{"compound": "Cd2Mn3O8", "space_group": "C2/m", "method": "r2SCAN+U", "unit cell volume (Z = 2) [Å³]": 293.3}
{"compound": "HfSi3S8", "space_group": "C2/m", "method": "DFT-PBEsol", "unit cell volume (Z = 2) [Å³]": 426.3, "volume per atom [Å³]": 17.76}
{"compound": "3C-SiC", "method": "DFT-PBE", "unit cell volume [Å³]": 83.98, "number of atoms in the cell": 8}
{"compound": "Mg3CdTe4", "space_group": "P-4m2", "method": "SG4", "unit cell volume [Å³]": 267.9, "number of formula units Z": 1, "volume per atom [Å³]": 33.49}